Calculated properties

We ran r2SCAN on hexagonal PdSmTl (space group P-62m, No. 189) and found that its ρ is 11.13 g/cc, its energy relative to competing phases is -36 meV/atom and its D(E<sub>F</sub>) is 0.72 per eV per atom.
When tetragonal PtZn (space group I4/mmm, No. 139) (without spin polarization) is calculated with r2SCAN+rVV10, the ρ is 13.24 g/cc, the E<sub>coh</sub> per atom is 4.23 eV/atom and the D(E<sub>F</sub>) is 0.302 per eV per atom.
When tetragonal IrLiSn<sub>4</sub> (space group I4/mcm, No. 140) is calculated with r2SCAN, the ρ is 8.96 g/cc, the energy relative to competing phases is -23 meV/atom, the E<sub>coh</sub> per atom is 3.91 eV/atom and the D(E<sub>F</sub>) is 0.20 per eV per atom.
When NpRu2Si2 (space group I4/mmm) is calculated with r2SCAN, the ρ is 9.81 g/cc, the energy relative to competing phases is -159 meV/atom, the E<sub>coh</sub> per atom is 6.12 eV/atom and the D(E<sub>F</sub>) is 0.51 per eV per atom.